GGA-PBE run on BaSrMn2O6 (P4/mmm) (remark: not the ground state) finished: magnetic moment = 6.15 μB per formula unit
r²SCAN+U run on MgCoF6 (R-3) finished: magnetic moment = 0.00 μB per formula unit
r²SCAN run on Nb4AlC2 (Cmcm) finished: magnetic moment = 0.00 μB per formula unit
MS-PBEl run on IrCo2Pt (P4/nmm) (remark: another spin order may be lower) finished: magnetic moment = 4.21 μB per formula unit
r²SCAN+rVV10 run on Cu3Nb2O8 (P-1) finished: magnetic moment = 0.00 μB per formula unit
r²SCAN+U+rVV10 run on CuCdVO4 (Cmcm) finished: magnetic moment = 0.00 μB per formula unit
r²SCAN+rVV10 run on V2CSe2 (R-3m) finished: magnetic moment = 0.00 μB per formula unit
r²SCAN+U run on lammerite (Cu3(AsO4)2) (P21/c) (remark: the magnetic order is undecided) finished: magnetic moment = 1.00 μB per formula unit
r²SCAN run on V2CAs (P63/mmc) finished: magnetic moment = 0.00 μB per formula unit
r²SCAN+rVV10 run on PbSnTa2S4 (R3m) finished: magnetic moment = 0.00 μB per formula unit
r²SCAN run on MnFe2Pd3 (P4/mmm) (remark: not the ground state) finished: magnetic moment = 11.56 μB per formula unit
vdW-DF-cx run on KTiF2Cl2 (P4/mmm) (remark: another spin order may be lower) finished: magnetic moment = 1.00 μB per formula unit
r²SCAN run on LaFe2Si2N (Cmmm) (remark: not the ground state) finished: magnetic moment = 0.00 μB per formula unit
r²SCAN run on Tm2Au (Pnma) (remark: 4f moments left out) finished: magnetic moment = 0.00 μB per formula unit
AM05+SOC run on MnNi5 (P-6m2) (remark: another spin order may be lower) finished: magnetic moment = 4.05 μB per formula unit
HSE run on VNiSi3 (P2/m) (remark: doubtful: the cell isn't fully relaxed; another spin order may be lower) finished: magnetic moment = 2.11 μB per formula unit
GGA-PBE run on MnFePtNi9 (P3m1) (remark: another spin order may be lower) finished: magnetic moment = 12.12 μB per formula unit
r²SCAN run on CaNiSi (P21/c) finished: magnetic moment = 0.00 μB per formula unit
r²SCAN+D4 run on Nb3Sb2Te5 (I-43m) finished: magnetic moment = 0.00 μB per formula unit
r²SCANh run on K2ThAs2O6 (R-3m) finished: magnetic moment = 0.00 μB per formula unit
r²SCAN+rVV10 run on CuZn2 (P-3m1) finished: magnetic moment = 0.00 μB per formula unit
r²SCAN run on Cr2NbO6 (P42/mnm) finished: magnetic moment = 5.00 μB per formula unit
GGA-PBEsol run on Na5CoSO2 (P4/mmm) (remark: other calculations of this phase find no net moment) finished: magnetic moment = 2.00 μB per formula unit
r²SCAN run on TiVO4 (Cmmm) finished: magnetic moment = 1.00 μB per formula unit
r²SCAN run on WFeRh2 (I4/mmm) finished: magnetic moment = 2.82 μB per formula unit
r²SCAN run on Sr3RuO5 (P63/mmc) (remark: the magnetic order is undecided) finished: magnetic moment = 0.60 μB per formula unit
r²SCAN+rVV10 run on TlDyS2 (R-3m) (remark: 4f moments left out) finished: magnetic moment = 0.00 μB per formula unit
r²SCAN+rVV10 run on CsSiPTe (I-4) finished: magnetic moment = 0.00 μB per formula unit
r²SCAN run on MoO3 (molybdenum trioxide) (P21) finished: magnetic moment = 0.00 μB per formula unit
r²SCAN run on Mn2O3 (manganese(III) oxide) (Pnma) finished: magnetic moment = 0.00 μB per formula unit
r²SCAN run on Ti3Nb3Pb2 (R32) (remark: another spin order may be lower) finished: magnetic moment = 2.24 μB per formula unit
r²SCAN+U run on Ca2MnSF4 (P63/mmc) finished: magnetic moment = 0.00 μB per formula unit